compound  symmetry  method  remark  result
Ni2ThTb  Amm2  r2SCAN meta-GGA  -  volume of the unit cell 164.6 Å³; number of formula units Z 2; volume per atom 20.57 Å³
ZrB12  Fm-3m  r2SCAN meta-GGA  -  unit cell volume (52 atoms) 403.9 Å³
Pd2Te2SeS  Pm  PET-OMat-S (machine-learned potential)  -  unit cell volume 131.9 Å³; number of formula units Z 1
CH3Cl3Sn  Pnma  rVV10  -  cell volume V 610.1 Å³; number of formula units Z 4
Mo4Ru  I4/mmm  SevenNet-0 (machine-learned potential)  doubtful: it relaxed to a cell whose proportions differ from the given one's by over 8%  conventional cell volume (Z = 2) 157.1 Å³; volume per atom 15.71 Å³
GaMgF5  C2/c  r2SCAN meta-GGA  -  unit cell volume (Z = 4) 329.3 Å³
SnCs2Cl4I2  I4/mmm  LAK  -  unit-cell volume (18 atoms) 649.0 Å³
CaMn2As2  I4/mmm  r2SCAN+rVV10  -  unit cell volume (Z = 2) 200.9 Å³
PdBa2PoO6  Fm-3m  r2SCAN meta-GGA  -  unit cell volume 589.6 Å³; number of atoms in the cell 40
Ga2Al2AsSb3  Pmm2  DFT (PBEsol)  -  conventional cell volume (8 atoms) 217.9 Å³; volume per atom 27.24 Å³
MnCN2  R-3m  PET-OMat-S (machine-learned potential)  -  unit cell volume (hexagonal axes) 140.2 Å³; number of formula units Z 3; volume per atom 11.68 Å³
ZnTe (zinc telluride)  -  r2SCAN meta-GGA  -  volume of the conventional unit cell 228.4 Å³; number of formula units Z 4; volume per atom 28.55 Å³